DFT results

## monoclinic AgNpBr$_{6}$ (C2/m, #12)
r2SCAN+rVV10 results
in-plane hole effective mass: 1.5 m_e
hole density-of-states effective mass: 2.4 m_e
effective density of states in the valence band at room temperature: 9.2e+19 cm^-3
ΔE to next VB (same spin): 0.10 eV
separation of the valence-band edges of the two spin channels: 0.01 eV

## hexagonal Ba$_{2}$Au$_{2}$BiSb (P-6m2, #187)
r2SCAN+rVV10 results
DOS at the Fermi level (SOC included): 0.05 per eV per atom

## monoclinic Sc$_{6}$CN$_{2}$ (C2/m, #12)
r2SCAN results
3d-projected local density of states at the Fermi level per eV per scandium atom: 0.74
2p-projected local density of states at the Fermi level per eV per carbon atom: 0.044
2p-projected local density of states at the Fermi level per eV per nitrogen atom: 0.026

## cubic Ti$_{3}$In (Pm-3m, #221)
r2SCAN results
average Ti Bader charge: 0.58 e
average In Bader charge: -1.74 e

## La3SbN2 (Pmmn), holes
HSE06+SOC results
S (600 K, doping 1e+18 cm⁻³): 90 μV K⁻¹
S (600 K, doping 1e+19 cm⁻³): 279 μV K⁻¹
S (600 K, doping 1e+20 cm⁻³): 134 μV K⁻¹

## tetragonal CuGaSnS$_{4}$ (I-4, #82)
r2SCAN results
V/N: 22.0 Å³ per atom

## AgMg2InSe4 (I-42m), (001) surface, ending in half a plane of Mg over 2 Se, from the bulk band edges
r2SCAN+rVV10 results
surface ionisation energy: 6.96 eV

## triclinic Sr$_{4}$Hf$_{3}$ZrO$_{12}$ (P-1, #2)
r2SCAN results
enthalpy of formation: -3.64 eV atom⁻¹

## F-43m ZnSe(110) on P-4m2 AlGaAs2(100) [zincblende (110)], fit 3
r2SCAN+rVV10 results
separation work: 0.58 J/m²
shortest interatomic distance across the interface: 2.38 Å
dipole-induced energy shift at the interface: -0.03 eV

## orthorhombic GeSe(100) on a hexagonal BeO(10-10) substrate
r2SCAN+rVV10 results
separation work: 0.40 J/m²
shortest interatomic distance across the interface: 2.88 Å
dipole-induced potential shift at the interface: -0.12 eV

## monoclinic CaZnGa (C2/m, #12)
r2SCAN results
(ρλ)_max (worst transport axis): 24.2 ×10⁻¹⁶ Ω m²

## tetragonal Sr$_{2}$PtAl$_{7}$ (P-4m2, #115)
r2SCAN results
interband part of Im ε(ω) at a photon energy of 0.5 eV: 38
interband part of Im ε(ω) at a photon energy of 0.75 eV: 36
interband part of Im ε(ω) at a photon energy of 1 eV: 25
interband part of Im ε(ω) at a photon energy of 1.25 eV: 19
interband part of Im ε(ω) at a photon energy of 1.5 eV: 23
interband part of Im ε(ω) at a photon energy of 2 eV: 28

## monoclinic ZrO$_{2}$, vacancy–chlorine defect pair (V$_\text{Zr}$–Cl$_\text{O}$)
PBE0 results
remark: Cl_O–v_Zr can rearrange into a lower defect; the host may rearrange around v_Zr(-2); v_Zr can rearrange into a lower defect
binding energy of the complex for Cl$_\text{O}^{•}$ + V$_\text{Zr}$′′ ⇌ (Cl$_\text{O}$-V$_\text{Zr}$)′ (isolated defects minus complex): 3.18 eV

## monoclinic BaCuSi$_{2}$P$_{3}$ (P2$_{1}$/m, #11)
r2SCAN+SOC results
remark: The undoped crystal's own electrons and holes change the coefficient by 10 μV/K or more up to 10¹⁸ per cm³ at 900 K, and the second set's often at heavier doping and lower temperature too. Those values hang on the gap, and on giving electrons and holes the same relaxation time. r2SCAN usually makes a gap too narrow. HSE06 gives these bands a gap of 1.13 eV
σ/τ at zero doping and T = 600 K: 0.0025 ×10¹⁸ per Ω m s
σ/τ at zero doping and T = 900 K: 0.054 ×10¹⁸ per Ω m s

## Pb2SeTe (R-3m), +1.5% biaxial strain in the (0001) plane
CHGNet 0.3.0 (machine-learned potential) results
energy difference ΔE with respect to the unstrained lattice: 0.793 meV atom⁻¹
average in-plane normal stress (+ tensile, − compressive): 0.260 GPa

## tetragonal CrTaO$_{4}$ (I4$_{1}$md, #109)
r2SCAN+rVV10 results
largest atom-resolved magnetic moment: 2.39 Bohr magnetons
magnetic polarization J: 0.00 T
E(lowest non-FM order) − E(FM): -3 meV per magnetic atom

## monoclinic Zr(PO$_{4}$)F (C2/c, #15)
r2SCAN results
gravimetric heat capacity at constant volume (298 K): 0.581 kJ/(kg K)

## In$_{x}$Ga$_{1-x}$As (x = 0.9375)/In$_{x}$Ga$_{1-x}$Sb (x = 0.1875) heterostructure (substrate: In$_{0.75}$Al$_{0.25}$As(001))
HSE06+SOC results
conduction band offset of In$_{0.1875}$Ga$_{0.8125}$Sb with respect to In$_{0.9375}$Ga$_{0.0625}$As: 0.906 eV
valence band offset of In$_{0.9375}$Ga$_{0.0625}$As with respect to In$_{0.1875}$Ga$_{0.8125}$Sb: -0.736 eV
calculated E$_{g}$(In$_{0.9375}$Ga$_{0.0625}$As): 0.333 eV
calculated E$_{g}$(In$_{0.1875}$Ga$_{0.8125}$Sb): 0.502 eV

## hexagonal CsZnAs (P-6m2, #187)
r2SCAN results
bandgap (r2SCAN, SOC not included): 0.83 eV

## SrMnGe (P4/nmm), (001) surface
RPBE results
DFT-RPBE adsorption energy E$_{ads}$ of C: 3.93 eV

## monoclinic Ba$_{2}$ZnSbN (P2$_{1}$/m, #11)
r2SCAN+rVV10 results
elastic shear modulus: 25.2 GPa
Young's modulus: 63.8 GPa
Poisson ratio (ν): 0.26
mass density: 5.59 g cm⁻³
hydrostatic bulk modulus: 44.4 GPa
universal anisotropy: 0.27

## monoclinic Ru$_{2}$SbAs$_{3}$ (Pm, #6), negative charge carriers (e⁻)
HSE06+SOC results
maximum power factor divided by relaxation time at 600 K with a Seebeck coefficient magnitude of at least 100 μV/K: 26 ×10¹⁰ W/(m K² s)

## monoclinic Pd$_{2}$GaSi(101) surface (P2$_{1}$, #4), slab: large
RPBE results
DFT-RPBE adsorption energy E$_{ads}$ of H: -0.06 eV

## Sc3IrIn2Al3 (P-62m)
r2SCAN results
remark: metallic, and in good metals electrons carry most of the heat
carrier thermal conductivity at room temperature according to the Wiedemann–Franz law: 31 W/m·K
B/G: 1.56
P-wave velocity V$_{P}$: 5.35 km s⁻¹
shear sound velocity: 3.14 km s⁻¹
v$_{m}$: 3.49 km s⁻¹
T$_{Debye}$: 386 K
minimum lattice thermal conductivity κ$_{min}$: 0.89 W/m·K